Simulation summary

Sr₆MgSn(BO₃)₆ (R3̄, No. 148) by r2SCAN => conventional cell volume (hexagonal axes, 96 atoms) 1159 Å³
C14 Nb₂Co₃Si by r2SCAN => conventional cell volume 150.8 Å³, number of formula units Z 2
WAs (Cmcm, No. 63) by PET-OMAD-S (machine-learned potential) => conventional cell volume 376.1 Å³, number of atoms in the cell 24
Ba₂CoZnN (P4/mmm, No. 123) by MS0 => conventional cell volume (Z = 1) 117.7 Å³, volume per atom 23.55 Å³
K₂BaMnV₂O₈ (P3̄m1, No. 164) by PET-OMat-S (machine-learned potential) => conventional cell volume (Z = 1) 219.0 Å³, volume per atom 15.64 Å³
Ni₄Cu₂Ag₂InSn₃ (Imm2, No. 44) by MACE-MPA-0 (machine-learned potential) => conventional cell volume (Z = 2) 429.1 Å³
Sc₂Hf₅ZrN₈ (I4/mmm, No. 139) by r2SCAN => conventional cell volume (32 atoms) 368.4 Å³, volume per atom 11.51 Å³
RbPH₂Cl₈ (P1̄, No. 2) by r2SCAN+rVV10 => conventional cell volume 272.8 Å³, number of formula units Z 1, volume per atom 22.73 Å³
Ta₂O₃ (R3̄, No. 148) by PBEsol => conventional cell volume (hexagonal axes) 808.6 Å³, number of formula units Z 12
TbAl₂Si₂ (P3̄m1, No. 164) by r2SCAN => conventional cell volume 100.2 Å³, number of atoms in the cell 5
Ag2GaBSe3S (P1) by PET-OMAD-S (machine-learned potential) => conventional cell volume 163.8 Å³, number of atoms in the cell 8
zavaritskite (BiOF) (P4/nmm, No. 129) by PBE => conventional cell volume 90.12 Å³, number of formula units Z 2